r2SCAN predicts that HfZrZn2 [P4/mmm] has an energy above hull (E_hull) of 15 meV atom⁻¹, a cohesive energy of the solid of 4.03 eV atom⁻¹, a N(EF) of 0.18 per eV per atom, a band-structure Sommerfeld coefficient γ_band of 1.68 mJ/(mol K²), a crystallographic density Dx of 9.24 g/cm³ and a spin-orbit-corrected formation energy per atom of -0.283 eV atom⁻¹. r2SCAN gives LaNiCuSi2 [#129] an energy above hull (E_hull) of 0.0 meV atom⁻¹, a cohesive energy of the solid of 5.07 eV atom⁻¹, a N(EF) of 0.36 per eV per atom, a band-structure Sommerfeld coefficient γ_band of 4.25 mJ/(mol K²) and a crystallographic density Dx of 6.39 g/cm³. r2SCAN predicts that CaNi2Ge [#59] has an energy above hull (E_hull) of 8 meV atom⁻¹, a cohesive energy of the solid of 4.26 eV atom⁻¹, a N(EF) of 0.43 per eV per atom, a band-structure Sommerfeld coefficient γ_band of 4.08 mJ/(mol K²) and a crystallographic density Dx of 5.47 g/cm³. r2SCAN predicts that NbIrZn [#189] has an energy above hull (E_hull) of 0.0 meV atom⁻¹, a cohesive energy of the solid of 5.48 eV atom⁻¹, a N(EF) of 0.75 per eV per atom, a band-structure Sommerfeld coefficient γ_band of 5.31 mJ/(mol K²), a crystallographic density Dx of 12.74 g/cm³ and a spin-orbit-corrected formation energy per atom of -0.474 eV atom⁻¹. r2SCAN gives V3Si2 [#127] an energy above hull (E_hull) of 66 meV atom⁻¹, a cohesive energy of the solid of 5.21 eV atom⁻¹, a N(EF) of 0.59 per eV per atom, a band-structure Sommerfeld coefficient γ_band of 6.90 mJ/(mol K²) and a crystallographic density Dx of 5.32 g/cm³. r2SCAN gives Sc3V2Si3 [P63/mcm] an energy above hull (E_hull) of 25 meV atom⁻¹, a cohesive energy of the solid of 5.15 eV atom⁻¹, a N(EF) of 0.29 per eV per atom, a band-structure Sommerfeld coefficient γ_band of 5.44 mJ/(mol K²) and a crystallographic density Dx of 4.00 g/cm³. r2SCAN gives CrCo2Ni6 [#69] an energy above hull (E_hull) of 52 meV atom⁻¹, a cohesive energy of the solid of 4.50 eV atom⁻¹, a N(EF) of 0.80 per eV per atom, a band-structure Sommerfeld coefficient γ_band of 16.92 mJ/(mol K²) and a crystallographic density Dx of 8.93 g/cm³. r2SCAN gives HfTiSbP [P63mc] an energy above hull (E_hull) of 2 meV atom⁻¹, a cohesive energy of the solid of 5.30 eV atom⁻¹, a N(EF) of 0.26 per eV per atom, a band-structure Sommerfeld coefficient γ_band of 2.44 mJ/(mol K²), a crystallographic density Dx of 8.16 g/cm³ and a spin-orbit-corrected formation energy per atom of -1.058 eV atom⁻¹.